We ran r2SCAN on rhombohedral Ag₂MnTeO₆ [#146] and found that its magnetic moment per formula unit is 3.0 μB. We ran WC on VCo2Ge [Fm-3m] and found that its net moment is 2.81 μB/formula unit. We ran r2SCAN on Mn3RhPt12 [P4/mmm] and found that its magnetic moment per formula unit is 1.90 μB. We ran r2SCAN+U on triclinic Ca₂CrF₈ [#2] and found that its magnetic moment is 2.00 μB per formula unit. We ran HSE06 on monoclinic Ca₃RuO₆ [#12] (remark: another spin order may be lower) and found that its magnetic moment is 2.0 μB per formula unit. When Tb3Ga8 [C2/m] is calculated with r2SCAN (remark: 4f moments left out), the net moment per formula unit is 0.00 μB. When V2Ti2O7 [C2/m] is calculated with PBEsol (remark: other calculations of this phase find no net moment), the magnetic moment per formula unit is 4.00 μB. We ran PBE+U on monoclinic CuVP₂O₈ [#11] and found that its magnetic moment per formula unit is 0.00 μB. We ran r2SCANh on hexagonal Li2O2 [P63/mmc] and found that its net magnetic moment is 0.00 μB/formula unit. When monoclinic CaZn₂TiTaN₅ [#9] is calculated with HSE06, the magnetic moment is 0.00 μB/formula unit. When CaPd2In [Fm-3m] is calculated with r2SCAN, the total spin moment is 0.00 μB per formula unit. We ran r2SCAN+D4 on triclinic NbTeSeI₂ [#1] and found that its net magnetisation is 0.00 μB per formula unit. We ran PBE on tetragonal Ta₃Co₅B₂ [#127] and found that its M_tot per f.u. is 0.00 μB. We ran r2SCAN+rVV10 on Ba3CaZr4O12 [I4mm] and found that its net magnetic moment is 0.00 μB per formula unit. When Y3NbO7 [C2221] is calculated with HSE06, the net magnetisation is 0.00 μB per formula unit. We ran PBE+U on trigonal Na₂Tl₂Fe₂O₇ [#164] (remark: another spin order may be lower) and found that its net moment per formula unit is 6.01 μB. When orthorhombic Zr₂I₃Br [#31] is calculated with r2SCAN+rVV10, the net magnetic moment is 0.00 μB per formula unit. We ran r2SCAN on ScZr2N2 [Immm] and found that its total magnetic moment is 0.00 μB/formula unit. We ran r2SCAN+rVV10 on rhombohedral Sc₃InS₆ [#146] and found that its net magnetic moment is 0.00 μB per formula unit. We ran r2SCAN on CaMnOSe [Cmc21] and found that its magnetic moment is 0.00 μB per formula unit. When hexagonal HfW₄C₅ [#194] is calculated with r2SCAN, the magnetic moment per formula unit is 0.00 μB. We ran r2SCAN+rVV10 on tetragonal BaMg₂F₆ [#123] and found that its net magnetisation is 0.00 μB per formula unit. We ran r2SCAN on MgBeO2 [Pna21] and found that its net magnetic moment is 0.00 μB/formula unit. When trigonal La₃Ti₂AlO₉ [#164] is calculated with PBE (remark: another spin order may be lower), the net moment per formula unit is 0.92 μB.